First-principles data

r2SCAN meta-GGA predicts that Co1 Sc8 Zn2 (C2/m) has a magnetization M of 0.0 μB per atom.
r2SCAN+rVV10 predicts that Cd5 S1 Te4 (P3m1) has a magnetization M of 0.0 μB per atom.
r2SCAN meta-GGA predicts that Hf4 Nb1 Sc1 Si4 (Pm) has a magnetization M of 0.0 μB per atom.
r2SCAN meta-GGA gives Fe2 Ir1 Rh1 (P4/mmm) a magnetization M of 0.0 μB per atom.
r2SCAN+rVV10 gives magnesium arsenide (Mg₃As₂) (Fdd2) a magnetization M of 0.0 μB per atom.
GGA-PBEsol predicts that WNi7 (Fm-3m) (+0.8% uniaxial strain along [111]) (remark: doubtful: the run may have ended in a false, metastable or unconverged electronic or spin state) has a magnetization M of 0.0 μB per atom.
r2SCAN meta-GGA predicts that Co1 Sb2 Sc3 (Pnma) has a magnetization M of 0.0 μB per atom.
r2SCAN meta-GGA predicts that O26 Sb1 Ta3 Zr8 (C2) has a magnetization M of 0.0 μB per atom.
r2SCAN+rVV10 gives B2 Hf1 O6 Sr1 (P3̄1c) a magnetization M of 0.0 μB per atom.
r2SCAN meta-GGA gives Hf5WCo4 (P4/mmm) a magnetization M of 0.3 μB per atom.
r2SCANh gives Sr5Cu2O8 (P4/mnc) a magnetization M of 0.0 μB per atom.
r2SCAN meta-GGA predicts that Ga1 Ni1 Sr1 Zn2 (P4/mmm) has a magnetization M of 0.0 μB per atom.
TASK gives As1 Cr2 (P4/nmm) a magnetization M of 1.7 μB per atom.
HSE06 hybrid DFT gives OsNiF6 (R-3) a magnetization M of 0.5 μB per atom.
GGA-PBEsol gives In2 O1 Ti6 (C2/m) a magnetization M of 0.0 μB per atom.
r2SCAN meta-GGA predicts that FeCo10Ni (Pmm2) (at 10 GPa) has a magnetization M of 1.7 μB per atom.
r2SCAN+U predicts that alpha-BaV₂(P₂O₇)₂ has a magnetization M of 0.1 μB per atom.
r2SCAN+U+rVV10 gives LiCo8O16 (P-1) (remark: the magnetic order is undecided) a magnetization M of 0.0 μB per atom.
r2SCAN meta-GGA gives B1 S3 Th4 (Cmmm) a magnetization M of 0.0 μB per atom.
r2SCAN meta-GGA predicts that Ba3 Ni1 O4 (R3̄c) (under biaxial strain of -0.5% in the (0001) plane) has a magnetization M of 0.2 μB per atom.
r2SCAN meta-GGA gives Fe2 Gd2 I1 (P6₃/mmc) (remark: the magnetic order is undecided) a magnetization M of 2.3 μB per atom.
In the lab, EuS (Fm-3m) shows a saturation moment per atom of 3.5 μB (fcc). r2SCAN+rVV10 gives rock-salt europium sulfide a magnetization M of 3.5 μB per atom.
r2SCAN+rVV10 predicts that Cd1 Mg2 Te3 (Cmc2₁) has a magnetization M of 0.0 μB per atom.
r2SCAN meta-GGA gives Ta₄AlC₃ MAX phase a magnetization M of 0.0 μB per atom.